DFT results

TiPa2O6 [C2/c, no. 15] | DFT-r2SCAN | unit cell volume 453.6 Å³ | number of formula units Z 4
MnZr2 [I4/mmm, no. 139] | DFT-PBEsol | unit cell volume (6 atoms) 105.4 Å³
NiHgC4N4S4 [I-4, no. 82] | MACE-MPA-0 (machine-learned potential) | cell volume (28 atoms) 651.6 Å³
NbPbAsO6 [P312, no. 149] | MACE-MPA-0 (machine-learned potential) | unit cell volume 129.1 Å³ | number of atoms in the cell 9 | volume per atom 14.34 Å³
GaPrTeO6 [P-31c, no. 163] | DFT-r2SCAN | unit cell volume (18 atoms) 237.4 Å³
Ti2SF [P-6m2] | DFT-PBE | volume of the conventional unit cell (4 atoms) 62.80 Å³ | volume per atom 15.70 Å³
silver indium oxide (AgInO2) [Pmma, no. 51] | DFT-PBE | unit cell volume (8 atoms) 127.3 Å³
Al4Mn [I4/m, no. 87] | DFT-PBEsol | conventional cell volume 141.4 Å³ | number of atoms in the cell 10
Mg3HgS4 [P-43m] | r2SCAN-L | cell volume 185.8 Å³ | number of formula units Z 1
In2Te [P6_3/mmc, no. 194] | PET-OMat-S (machine-learned potential) | unit cell volume (6 atoms) 200.1 Å³ | volume per atom 33.34 Å³
SnBi2Te4 [R-3m] | r2SCAN+rVV10 | conventional cell volume (hexagonal axes, Z = 3) 715.2 Å³
Pd3B [P6_322, no. 182] | PET-OMAD-S (machine-learned potential) | unit cell volume (8 atoms) 103.8 Å³ | volume per atom 12.97 Å³
RuWCN [P63mc] | AM05 | conventional cell volume (8 atoms) 81.23 Å³
TiGeO4 [C222_1, no. 20] | rigid-ion Morse (force field) (remark: doubtful) | unit cell volume 528.3 Å³ | number of formula units Z 4
RuCa4 [Pm-3m, no. 221] | PET-OMat-S (machine-learned potential) | conventional cell volume (5 atoms) 174.5 Å³ | volume per atom 34.90 Å³
zircon-type scandium phosphate | r2SCAN+rVV10 | cell volume V 249.6 Å³ | number of formula units Z 4